First-principles data

LiAg₃O₂ (Ibam), holes by HSE06 + SOC -> thermoelectric power (TEP) at 600 K with doping of 1e+18 per cubic centimetre 623 μV/K, thermoelectric power (TEP) at 600 K with doping of 1e+19 per cubic centimetre 426 μV/K, thermoelectric power (TEP) at 600 K with doping of 1e+20 per cubic centimetre 245 μV/K, thermoelectric power (TEP) at 600 K with doping of 1e+21 per cubic centimetre 117 μV/K